DFT results

[DFT (PBEsol)] Sn5Te6 (C2/m): unit-cell volume (Z = 2) = 695.4 Å³, volume per atom = 31.61 Å³
[DFT (PBEsol)] AlGa2Ge (P4/mmm): cell volume (Z = 1) = 70.02 Å³
[SevenNet-0+D3(BJ) (machine-learned potential)] BaTlO6I (P312): volume of the unit cell (Z = 1) = 151.6 Å³
[DFT (r2SCAN)] MoReFeB2 (Cmmm): conventional cell volume (Z = 4) = 206.8 Å³, volume per atom = 10.34 Å³
[DFT (PBEsol)] Ir3Au (No. 166): conventional cell volume (hexagonal axes) = 177.1 Å³, number of atoms in the cell = 12, volume per atom = 14.76 Å³
[r2SCAN+D4] WMo2Te6 (Cm): unit cell volume = 469.3 Å³, number of formula units Z = 2
[r2SCAN+rVV10] Ru3P4 (No. 98): unit cell volume = 400.4 Å³, number of formula units Z = 4
[DFT (r2SCAN)] La2CdO2Se2 (No. 137): unit-cell volume = 311.9 Å³, number of formula units Z = 2
[DFT (PBEsol)] stannite Cu2CdSnSe4: volume of the conventional unit cell (Z = 2) = 384.3 Å³, volume per atom = 24.02 Å³
[DFT (PBEsol)] Co3Pt2Pd (P4/mmm): cell volume V = 77.02 Å³, number of atoms in the cell = 6, volume per atom = 12.84 Å³
[DFT (r2SCAN)] CdZn4S5 (I-4): volume of the unit cell = 411.8 Å³, number of formula units Z = 2
[r2SCAN+D3(BJ)-ATM] RbCa2TaO5 (No. 71): cell volume V = 261.1 Å³, number of atoms in the cell = 18, volume per atom = 14.51 Å³
[r2SCAN+U] NiCr2O4 (I41/amd): unit cell volume (28 atoms) = 289.2 Å³
[PET-OMAD-S+D3(BJ) (machine-learned potential)] SiGe3C4 (No. 215): volume of the conventional unit cell = 90.23 Å³, number of formula units Z = 1
[DFT (r2SCAN)] Cu2SiS3 (No. 36): unit-cell volume = 418.1 Å³, number of atoms in the cell = 24, volume per atom = 17.42 Å³
[DFT (r2SCAN)] CsInMo2O8 (No. 148): volume of the unit cell (hexagonal axes) = 661.3 Å³, number of atoms in the cell = 36, volume per atom = 18.37 Å³